DFT results

Calculations on GdAg9Au17 (space group Imm2) with r2SCAN yield a conventional cell volume (Z = 2) of 962.8 Å³. Calculations on AlBN2 (space group Pmm2, no. 25) with rev-vdW-DF2 yield a unit cell volume of 157.8 Å³ and a number of atoms in the cell of 16. With PBE, we obtain for Lu5Ni2Bi (space group I4/mcm, no. 140) a volume of the unit cell (32 atoms) of 752.0 Å³. Calculations on MoFeP (space group Pnma) with PBEsol yield a cell volume V of 141.2 Å³ and a number of formula units Z of 4. Calculations on TiRu2RhAl2 (space group P2/m, no. 10) with rev-vdW-DF2 yield a unit cell volume of 82.74 Å³ and a number of formula units Z of 1. With PBEsol, we obtain for MoP (space group P-6m2, no. 187) a unit-cell volume (Z = 1) of 28.25 Å³. With MACE-MPA-0 (machine-learned potential), we obtain for Pb2CuO3 (space group Immm, no. 71) a unit cell volume of 187.6 Å³ and a number of atoms in the cell of 12. Calculations on EuSnF7 (space group P21, no. 4) with r2SCAN yield a unit-cell volume (Z = 2) of 279.7 Å³ and a volume per atom of 15.54 Å³. With r²SCAN+rVV10, we obtain for Mo3WCr9 (space group R3m, no. 160) a cell volume V (hexagonal axes, 39 atoms) of 498.0 Å³. Calculations on ZrFe3Ge2 (space group P63/mmc, no. 194) with r2SCAN yield a conventional cell volume of 175.1 Å³, a number of atoms in the cell of 12 and a volume per atom of 14.59 Å³. With r²SCAN+U, we obtain for CuCoF6 (space group I4/m, no. 87) a unit cell volume of 203.2 Å³, a number of formula units Z of 2 and a volume per atom of 12.70 Å³. With PBEsol, we obtain for β-LiAl (space group Fd-3m, no. 227) a unit cell volume (Z = 8) of 252.4 Å³ and a volume per atom of 15.77 Å³.